Calculated properties

Crystal & Symmetry & System & Method & Result \\
\hline
SrCa10Ag3 & Fm-3m & - & r2SCAN & mean Bader charge on strontium atoms 0.97 e; mean Bader charge on calcium atoms 0.81 e; mean Bader charge on silver atoms -3.03 e \\
F-43m BeS(110) on F-43m GaAs(110) & - & - & r²SCAN+rVV10 with HSE06 band edges & VBO (BeS − GaAs) -2.03 eV; CBO (BeS − GaAs) 0.741 eV \\
Mg$_5$O$_6$V & P2/m & - & r²SCAN+U & volume 9.4 Å^3/atom \\
Al$_4$CdP$_4$Te & R3m & +2% uniaxial strain along [11-20], other dimensions held & r2SCAN & calculated minimum direct energy gap 1.214 eV \\